formula	space group	functional	result
AgCd2GaO4	I-42m	DFT (r2SCAN)	cell volume V 237.4 Å³; number of formula units Z 2
AgCu$_2$F$_6$	P2$_1$/c, monoclinic	r2SCAN+U	volume of the unit cell (Z = 2) 226.1 Å³
MgLaCdIn	F$\bar{4}$3m, cubic	hybrid DFT (HSE06)	volume of the conventional unit cell 420.4 Å³; number of formula units Z 4; volume per atom 26.27 Å³
CuIn3As2Se2	P-4m2	DFT (PBEsol)	volume of the unit cell (Z = 1) 208.8 Å³; volume per atom 26.10 Å³
Ti$_4$Rh$_4$As$_3$P	P$\bar{4}$3m, cubic	PET-OMAD-S (machine-learned potential)	conventional cell volume 194.9 Å³; number of atoms in the cell 12; volume per atom 16.24 Å³
ordered Ta$_{1.5}$Nb$_{1.5}$Sn	Pmm2, orthorhombic	DFT (PBE)	cell volume V 152.0 Å³; number of atoms in the cell 8
delta-Ga$_2$O$_3$	-	LC-ωPBE+SOC	unit cell volume 781.7 Å³; number of atoms in the cell 80
hexagonal Gd$_2$O$_2$S	P$\bar{3}$m1, trigonal	hybrid DFT (HSE06)	unit cell volume (Z = 1) 85.77 Å³
InAl$_5$	P2/m, monoclinic	PET-MAD-S 1.6 (machine-learned potential)	cell volume V 105.3 Å³; number of atoms in the cell 6
CdZn3Te4	Pm	MACE-MPA-0 (machine-learned potential)	cell volume V 252.2 Å³; number of atoms in the cell 8
La$_2$PtTiS$_6$	Fm$\bar{3}$m, cubic	DFT (PBE)	unit cell volume (40 atoms) 856.1 Å³; volume per atom 21.40 Å³
K$_2$PdSe$_{10}$	Pbam, orthorhombic	vdW-DF2	unit cell volume 1709 Å³; number of formula units Z 4; volume per atom 32.87 Å³
Cd$_3$B$_2$Ge$_3$C$_2$	P$\bar{6}$m2, hexagonal	DFT (PBE)	volume of the conventional unit cell 158.5 Å³; number of formula units Z 1
MgCuIn	F$\bar{4}$3m, cubic	PET-OMAD-S (machine-learned potential)	unit-cell volume (12 atoms) 237.2 Å³
AlB$_2$P$_2$Sb	P3m1, trigonal	HISS	volume of the unit cell 98.83 Å³; number of formula units Z 1
PdTeSe	P3m1, trigonal	DFT (r2SCAN)	volume of the unit cell (3 atoms) 67.51 Å³; volume per atom 22.50 Å³
β-cristobalite-type GeO2	I-42d	DFT (r2SCAN)	unit cell volume 192.9 Å³; number of formula units Z 4
Rb$_2$WTlF$_6$	Fm$\bar{3}$m, cubic	MACE-MPA-0 (machine-learned potential)	volume of the conventional unit cell (Z = 4) 882.7 Å³
CsAuSe	Cmcm, orthorhombic	hybrid DFT (HSE06)	unit cell volume 460.6 Å³; number of atoms in the cell 12
MgIn2Se4	I-42m	DFT-LDA	unit cell volume (Z = 2) 372.7 Å³
RbTcN$_2$	Cmce, orthorhombic	DFT (r2SCAN)	unit-cell volume 621.8 Å³; number of formula units Z 8
K$_4$CaBr$_6$	R$\bar{3}$c, rhombohedral	r2SCAN+rVV10	unit-cell volume (hexagonal axes) 2200 Å³; number of formula units Z 6
Ta$_3$HfC$_4$	Pm$\bar{3}$m, cubic	DFT (PBEsol)	unit cell volume (Z = 1) 89.64 Å³; volume per atom 11.21 Å³
HfWO$_4$	C2/m, monoclinic	DFT (r2SCAN)	volume of the conventional unit cell (24 atoms) 275.0 Å³; volume per atom 11.46 Å³
SnGeSSe3	P3m1	r2SCAN+D3(BJ)	unit cell volume 142.6 Å³; number of atoms in the cell 6; volume per atom 23.77 Å³
NaLi5B2N4	P2/c	DFT (r2SCAN)	cell volume V (24 atoms) 234.2 Å³
wurtzite InN	-	PET-OMAD-S (machine-learned potential)	volume of the unit cell (4 atoms) 62.12 Å³; volume per atom 15.53 Å³
In2Al3Sb2As3	R3m	DFT (r2SCAN)	cell volume V (hexagonal axes) 827.4 Å³; number of atoms in the cell 30
ordered Al$_{0.25}$Ga$_{0.75}$P	P$\bar{4}$3m, cubic	SCAN	unit cell volume (8 atoms) 164.0 Å³
V2WTiO8	Pm	DFT (PBE)	unit cell volume 128.4 Å³; number of formula units Z 1
La$_3$Ge	Cmcm, orthorhombic	DFT (r2SCAN)	cell volume V (Z = 4) 524.5 Å³; volume per atom 32.78 Å³
Ag$_2$CuZnF$_6$	P2$_1$/c, monoclinic	r2SCAN+U	volume of the unit cell (20 atoms) 248.2 Å³